At the r2SCAN+rVV10 level, NaH<sub>6</sub>TeO<sub>6</sub>F [R3] shows a mean Bader basin volume (Na) of 8.3 Å³, a mean Bader basin volume (H) of 1.4 Å³, a mean Bader basin volume (Te) of 8.4 Å³, a mean Bader basin volume (O) of 16.0 Å³ and a mean Bader basin volume (F) of 14.9 Å³.
According to PBEsol, B2NP [P-4m2] has a volume of 8.5 Å³/atom.
According to PBEsol, As substituting for Zn in ilmenite-type ZnTiO3 [R-3] (1 in 8) has a substitution energy of 2.86 eV.
According to r2SCAN+U, a random solid solution of Ni<sub>x</sub>Cu<sub>1−x</sub>WO<sub>4</sub> (x = 0.375) [P2/c] has a volume of 10.9 Å³/atom.
According to r²SCAN, YNi<sub>12</sub>B<sub>6</sub> [R-3m] has a mean Bader basin volume (Y) of 14.7 Å³, a mean Bader basin volume (Ni) of 10.5 Å³ and a mean Bader basin volume (B) of 7.8 Å³.
At the r²SCAN level, NbSnSb [Fmmm] shows a states at Fermi level with spin-orbit coupling of 0.31 per eV per atom.
According to r2SCAN+rVV10, C<sub>3</sub>F<sub>4</sub> [Pbcn] has a mean phonon frequency (C) of 891 cm-1 and a mean phonon frequency (F) of 346 cm-1.
According to r2SCAN+U, Gd<sub>2</sub>CrSbO<sub>7</sub> [Imma] has a sizes of spin moments (with spin-orbit coupling, Gd) of 6.81 μB, a sizes of spin moments (with spin-orbit coupling, Cr) of 2.49 μB and a net spin moment (with spin-orbit coupling) of 9.97 μB per formula unit.
At the r²SCAN level, ZrCoCuSi<sub>2</sub> [I-4m2] shows an elastic constant (C11) of 269 GPa, an elastic constant (C12) of 102 GPa, an elastic constant (C13) of 121 GPa, an elastic constant (C33) of 303 GPa, an elastic constant (C44) of 111 GPa and an elastic constant (C66) of 123 GPa.
According to r²SCAN, Ni<sub>3</sub>PtSi<sub>8</sub> [Pm-3m] has a formation energy of -0.34 eV/atom.
At the LDA level, UGa [P-6m2] shows a density of states within about 0.4 eV of the Fermi level of 1.863 states/eV per atom and an energy relative to the Cmmm structure of -203.1 meV/atom.
According to r²SCAN, Sc<sub>4</sub>Ag<sub>2</sub>O [I4/mmm] has a volume of 18.8 Å³/atom.
At the r²SCAN level, Na<sub>2</sub>PdNpO<sub>6</sub> [R-3] shows an electron effective mass of 5.20 m_e.
According to r2SCAN+rVV10, Sr<sub>2</sub>PdC<sub>6</sub>H<sub>3</sub> [P-3c1] has a magnetic moment of 0.00 μB/atom.
At the HSE06 level, MgBe<sub>5</sub>N<sub>4</sub> [R3m] shows a calculated band gap of 3.62 eV.
According to r2SCAN with HSE06 band edges, bismuth-site lead in Sr<sub>2</sub>Bi<sub>2</sub>O<sub>2</sub>S<sub>3</sub> [C2/m] has a transition level above valence band (+1/-1) of 0.10 eV and a transition level below conduction band (+1/-1) of 1.98 eV.
According to r²SCAN, the (021) CrB-type ZrNi surface (Ni termination above Zr) has a surface energy of 2.40 J/m2.
According to LDA (VWN), Ge<sub>2</sub>SeTe [Pmn2<sub>1</sub>] has a calculated smallest direct gap of 0.569 eV.
At the r²SCAN level, Sr<sub>2</sub>RhN<sub>2</sub> [I4/mmm] shows a log moment slope with log volume of -0.05.
According to r²SCAN, CsCa(NO<sub>2</sub>)<sub>3</sub> [R3] has a mean phonon frequency (Cs) of 61 cm-1, a mean phonon frequency (Ca) of 204 cm-1, a mean phonon frequency (N) of 688 cm-1 and a mean phonon frequency (O) of 416 cm-1.
At the r²SCAN level, SmCrB<sub>4</sub> [Pbam] shows a nearest neighbours (B–B) of 1.71 Å, a nearest neighbours (Cr–B) of 2.30 Å and a nearest neighbours (Sm–B) of 2.67 Å.
At the r2SCAN+rVV10 level, IrV<sub>5</sub>Te<sub>12</sub> [Cm] shows a states at the Fermi level of 0.34 per eV per atom.
According to r2SCAN + SOC, FeNi<sub>2</sub>Pd<sub>8</sub> [C2/m] has a spin magnetisation of 0.59 T.
At the r²SCAN level, PdAu<sub>2</sub>Sb<sub>4</sub> [C2/m] shows an elastic constant (C11) of 102 GPa, an elastic constant (C12) of 68.1 GPa, an elastic constant (C13) of 67.5 GPa, an elastic constant (C22) of 128 GPa, an elastic constant (C23) of 71.5 GPa and an elastic constant (C33) of 113 GPa.
According to r2SCAN+U, Cr<sub>2</sub>Nb<sub>2</sub>O<sub>11</sub> [R-3m] has a calculated least direct gap of 1.98 eV.
According to r²SCAN, WCoIr<sub>2</sub> [Amm2] has a magnetic moment of 0.00 μB/atom.
According to r2SCAN+rVV10, CsCuHg<sub>2</sub>Cl<sub>8</sub> [P-1] has an electrons per atom (filled shells, Cl 3p) of 5.5 and a band centre from the valence band top (filled shells, Cl 3p) of -1.87 eV.
According to r2SCAN+rVV10 shifted to the HSE06 gap, KGdSiS<sub>4</sub> [P2<sub>1</sub>] has a refractive index at long wavelengths of 2.15, an electronic permittivity of 4.62, a refractive index at 589 nm of 2.23, a birefringence at long wavelengths of 0.080, a birefringence at 589 nm of 0.096 and a Abbe number of 21.
At the r²SCAN level, FeIr3 [Imm2] shows a sizes of spin moments (with spin-orbit coupling, Fe) of 3.25 μB.
At the r²SCAN level, LiLuF4 [I41/a] (at 600 K) shows a lattice thermal conductivity within one 100 nm grain (a) of 2.1 W/(m K), a lattice thermal conductivity within one 100 nm grain (b) of 2.1 W/(m K) and a lattice thermal conductivity within one 100 nm grain (c) of 2.5 W/(m K).
At the Boltzmann equation in r2SCAN+rVV10 level, Cu<sub>3</sub>SbSe<sub>4</sub> [I-42m] (temperature: 300) shows a mean width of the phonons, as a share of their frequency, at 300 K by the Boltzmann equation in r2SCAN of 3.27 % and a share of the lattice thermal conductivity that is tunnelling between modes at 300 K by the Boltzmann equation in r2SCAN of 3.21 %.
At the TASK level, TaMnGaC [P-6m2] shows a magnetic moment of 0.68 μB/atom.